{"compound": "CaAl2O4-II", "method": "r2SCAN", "total magnetic moment per formula unit [μB]": 0.00}